First-principles data

formula; symmetry; case; method; cleavage energy [J/m2]
C (carbon); R-3m; freestanding sheet, 2L; r2SCAN+rVV10; 0.4
CdTeMoO6; P-421m; freestanding sheet, 2L; PBE+D3(BJ); 0.5
FeOCl-type titanium nitride bromide; -; freestanding sheet, 2L; PET-OMat-S+D3(BJ) (machine-learned potential); 0.3
O1-CoO2; P-3m1; sheet, 2 layers; PBE+D3(BJ); 0.3
BiSbTe3; R3m; freestanding sheet, 1 ML; PET-MAD-S 1.6+D3(BJ) (machine-learned potential); 0.3
MoSeTe; R3m; freestanding sheet, 4L; PBE+D3(BJ); 0.7
3R-WS2; R3m; sheet, 1 layer; PBE+D3(BJ); 0.5
ordered GaSe0.5S0.5; R3m; freestanding sheet, 2L; PBE+D3(BJ); 0.3